Calculations on a Ga3Co4Ge(100) slab [P4/mmm] (outermost layer half a layer of Co, subsurface Ga3Ge) with r²SCAN yield a work function of 4.37 eV.

With HSE06, we obtain for a Ge dopant on a Ga site (site 3 of 3) in a sheet of Ga3InSe4 (substitution level 1/12) (remark: doubtful) a work function of 4.32 eV.